## wurtzite CuI
PET-OMAD-S (machine-learned potential) results
C44: 13.25 GPa
ν (Hill average): 0.354
longitudinal wave speed c_L in a polycrystal: 3.405 km/s
v_t (polycrystal): 1.617 km/s
Debye temperature (elastic): 181.8 K
expt.: CuI (zincblende, F-43m): longitudinal speed of sound 2.797 km/s (single crystal, 300 K, Hill average of single-crystal constants, ultrasonic pulse), Debye temperature 181 K

## trigonal ordered InSe0.75S0.25 (space group P3m1)
SevenNet-l3i5+D3(BJ) (machine-learned potential) results
C44: 7.38 GPa